DFT results

formula & space group & method & result \\
\hline
S & P3₂21 & r²SCAN+D3(BJ) & cell volume V 214.3 Å³; number of atoms in the cell 9; volume per atom 23.81 Å³ \\
Cd₂PdCuP₂ & P6̄m2 & AM05 & cell volume V (6 atoms) 102.6 Å³ \\
In & Fm-3m & PET-MAD-S 1.6 (machine-learned potential) & cell volume V (4 atoms) 104.0 Å³ \\
MoWB₈ & C2/m & PET-MAD-S 1.6 (machine-learned potential) & cell volume V 168.5 Å³; number of formula units Z 2 \\
SmAl₃Ge & I4mm & r²SCAN & cell volume V 197.1 Å³; number of atoms in the cell 10 \\
Zr₃MoW₂Si₃ & Amm2 & optPBE-vdW & cell volume V 307.2 Å³; number of atoms in the cell 18 \\
Ta4Fe2C & Fd-3m & GGA-PBE & cell volume V (112 atoms) 1592 Å³ \\
Sc₃In₂GaN₆ & C2/m & CHGNet 0.3.0+D3(BJ) (machine-learned potential) & cell volume V 273.5 Å³; number of atoms in the cell 24 \\
Cd₂SnPbP₃Sb & P1 & r²SCAN & cell volume V (Z = 1) 227.4 Å³; volume per atom 28.42 Å³ \\
AlSb & Cmcm & HSE06 & cell volume V 187.2 Å³; number of atoms in the cell 8 \\
YScIn₂N₄ & P4/mmm & rSCAN & cell volume V (8 atoms) 103.2 Å³; volume per atom 12.90 Å³ \\
cubic Pb2ScTaO6 & Fm-3m & LDA & cell volume V (40 atoms) 515.5 Å³; volume per atom 12.89 Å³ \\